Computed values

At the r2SCAN meta-GGA level, Ba3(PO4)2 [R-3m] shows a conduction-band effective mass parallel to the ab plane of 1.5 mₑ and a m$_e$*[001] of 0.99 mₑ. At the r2SCAN meta-GGA level, Mn4Ga2CN [P-3m1] shows a C$_{11}$ of 236 GPa, a C$_{12}$ of 60.8 GPa, a C$_{13}$ of 64.8 GPa, a C$_{33}$ of 248 GPa, a C$_{44}$ of 95.9 GPa and a C$_{14}$ of -8.2 GPa. At the r2SCAN+rVV10 level, Ba2ScGaTe5 [Cmc21] shows an effective electron mass in the a direction of 0.16 mₑ, a m$_e$*[001] of 0.33 mₑ and an electron effective mass along b of 2.3 mₑ. According to DFT-LDA, TaB [P2$_1$/m] has a theoretical energy band gap of 0.00 eV. Experimentally, TaB (Cmcm) has a band gap of 0 eV (a metal, no gap). According to r2SCAN shifted to the HSE06 gap, ThHgF$_6$ [Fm$\bar{3}$m] has a photon energy at which the direct absorption coefficient reaches 10 μm⁻¹ of 6.29 eV, a direct-transition absorption coefficient α(589 nm) of 0.00 per μm and a theoretical maximum power conversion efficiency of a 0.5 μm thick solar cell from direct absorption of 0.0 %. At the r2SCAN+rVV10 level, Al$_2$SeS$_2$ [I4$_1$md] shows a B/G ratio of 1.45, a longitudinal elastic wave velocity (v$_l$) of 4.88 km/s, a transverse acoustic velocity of 2.92 km/s, a Debye-averaged speed of sound of 3.23 km/s, a θ$_D$ of 333 K and a κ$_{min}$ of 0.72 W m⁻¹ K⁻¹. At the GGA-PBEsol level, Ba2Li3Ge [R-3m] (remark: without LO-TO splitting) shows an ω$_{max}$(Γ) of 313 cm⁻¹. At the r2SCAN meta-GGA level, Zr4CON2 [P2/m] shows a spectral width of the indefinite-permittivity range of 0.00 eV and a mean ε2 over 800–2500 nm (interband only, no Drude term) of 32. According to PET-OMAD-S (machine-learned potential), In$_6$N$_3$PAs$_2$ [P31m] has a formation energy of 0.10 eV/atom. At the r2SCAN meta-GGA level, Sr$_2$SiO$_4$ [Fddd] shows a phonon cut-off frequency ν$_{max}$ of 969 cm⁻¹, a frequency of the highest longitudinal optical (LO) mode at the Γ point of 969 cm⁻¹, a DOS-weighted average phonon frequency ω$_{av}$ of 377 cm⁻¹, a Debye temperature from the mean lattice vibrational frequency of 723 K, a largest phonon band gap of 255 cm⁻¹ and a zero-point vibrational energy of 70.1 meV atom⁻¹. At the r2SCAN+U level, RaCo2F6 [P-31m] shows an E$_{hull}$ of 37 meV atom⁻¹, a mass density of 5.16 g cm⁻³ and a formation enthalpy with spin-orbit coupling of -2.921 eV/atom. According to r2SCAN+rVV10, Mg$_5$SiP$_2$ [C2/c] has a mass density of 2.03 g cm⁻³, an E$_{hull}$ (compound itself excluded from the hull) of 29 meV atom⁻¹ and an E$_{coh}$ of 3.18 eV/atom. At the r2SCAN meta-GGA level, Ba6AgIn5 [Cmmm] shows a density of states at the Fermi level of 0.68 per eV per atom. According to r2SCAN+rVV10, Bi$_2$Sn$_4$P [R$\bar{3}$m] has a V/N of 28.2 Å^3/atom. At the r2SCAN meta-GGA level, C15 Zn$_2$Zr [Fd$\bar{3}$m] shows a volume dependence of the magnetic moment, ∂ln m/∂ln V of 0.53 and a bulk modulus −V(∂P/∂V) of 113 GPa. According to HSE06 hybrid DFT, the Ru$_2$CaBa$_3$O$_9$ (01$\bar{1}$2) surface [P$\bar{3}$m1] (top layer half a layer of O, then BaRu, from the bulk band edges) has a surface electron affinity of 2.95 eV. According to r2SCAN+rVV10, Sr$_3$Ti$_2$O$_7$ (001) grown on Sr$_2$TiO$_4$ (001) has an interface separation energy of 1.80 J/m², a shortest film–substrate distance of 2.46 Å and an interface dipole of -0.0814 eV. According to r2SCAN meta-GGA, ZnScY$_2$ [Imm2] has an imaginary part of the interband dielectric function at 3 eV of 9.7 and an imaginary part of the interband dielectric function at 5 eV of 5.3. According to r2SCAN, with HSE06's ε∞, GdInO3 [Pnma] has a top of the phonon spectrum at Γ with the LO–TO correction applied of 648 cm⁻¹ and a static birefringence of 1.88. According to rVV10, KBH$_4$ [P4$_2$/nmc] has a formation energy of -0.45 eV/atom. Experimentally, KBH4 (Fm-3m) has a formation enthalpy of -227.4 kJ/mol (298 K). At the r2SCAN+SOC level, K2GaAs2 [P21/c] shows a spin-orbit-induced spin splitting in the valence band of 0.00 meV, a k-linear spin-splitting coefficient of the valence band of 0.00 eV Å, a magnitude of the conduction-band spin splitting of 0.00 meV and a linear spin-splitting coefficient of the conduction band of 0.00 eV Å. According to r2SCAN meta-GGA, Ni$_4$Zr$_3$Sb$_4$ [I$\bar{4}$2m] has a Zr–Ni nearest-neighbor distance of 2.57 Å and a Ni–Sb nearest-neighbor distance of 2.59 Å. According to HSE12, the BiCaO$_2$I (110) surface [Cmcm] (20.9 Å film) has a surface electron affinity of 1.97 eV. At the r2SCAN+rVV10 level, WSe$_2$ (0001) grown on Nb$_2$O$_5$ (100) shows an interface separation energy of 0.402 J/m², a shortest film–substrate distance of 3.09 Å and an interface dipole of -0.324 eV. According to r2SCAN+rVV10, UScCsS$_5$ [Cmcm] has an E$_{hull}$ of 0.0 meV atom⁻¹, an E$_{coh}$ of 5.05 eV/atom, a mass density of 4.66 g cm⁻³ and a formation enthalpy with spin-orbit coupling of -1.747 eV/atom. At the r2SCAN meta-GGA level, Ti$_2$S [Pnnm] shows an unscreened plasma frequency of 2.20 eV, a √⟨v_F²⟩ of 2.12 ×10⁵ m/s, a ρλ of 23.0 ×10⁻¹⁶ Ω m², a lowest plasma frequency ω$_p$ of 1.86 eV, an ω$_p$,max of 2.66 eV and a figure of merit ρλ along the optimal transport axis of 15.4 ×10⁻¹⁶ Ω m². According to r2SCAN meta-GGA, BaAg3In2 [Cmcm] has a C$_{abs}$/V of a small sphere in water (400–700 nm) of 20 μm²/μm³ and a C$_{abs}$/V of a small sphere in water (700–1350 nm) of 4.7 μm²/μm³. At the GGA-PBEsol level, Ir$_2$Co$_3$Si$_5$ [C2/m] (-1.6% uniaxial strain along [100]) shows a DOS within ~0.2 eV of E$_F$ of 0.519 states/eV per atom, an E$_{strained}$ − E$_{unstrained}$ of 1.625 meV atom⁻¹ and a uniaxial normal stress (compression negative) of -2.658 GPa. At the r2SCAN+U shifted to the HSE06 gap level, hexagonal NiTlF$_3$ [P6$_3$/mmc] shows a refractive index n (λ → ∞) of 1.81, a high-frequency dielectric constant ε$_∞$ of 3.28, an index of refraction at 589 nm of 1.84, a birefringence in the long-wavelength limit of 0.001, a birefringence value (Δn) at λ = 589 nm of 0.001 and a V$_d$ of 36. At the r2SCAN meta-GGA level, Ca3MgGa [Pm-3m] shows a principal EFG component V$_{zz}$ at the Mg site of -1.13 ×10²¹ V/m², an electric field gradient asymmetry η at the magnesium nucleus of 0.00, a magnitude of C$_Q$(Mg) of 5.45 MHz, a highest Mg NQR frequency of 1.64 MHz, a principal EFG component V$_{zz}$ at the Ga site of -8.69 ×10²¹ V/m² and an electric field gradient asymmetry η at the gallium nucleus of 0.00. At the r2SCAN shifted to the HSE06 gap level, TaAlCa$_2$O$_6$ [I4/m] shows a refractive index n (λ → ∞) of 1.97, a high-frequency dielectric constant ε$_∞$ of 3.89, an index of refraction at 589 nm of 2.01, a birefringence in the long-wavelength limit of 0.024, a birefringence value (Δn) at λ = 589 nm of 0.025 and a V$_d$ of 39. According to r2SCAN+SOC, SnB2S4 [Cccm] has a ratio of a-axis electrical conductivity to relaxation time at 900 K without doping of 0.00014 ×10¹⁸ per Ω m s, an intrinsic b-axis conductivity normalised by the relaxation time τ at 900 K of 4.8e-05 ×10¹⁸ per Ω m s and an intrinsic c-axis conductivity per unit relaxation time (σ$_c$/τ) at T = 900 K of 0.00024 ×10¹⁸ per Ω m s.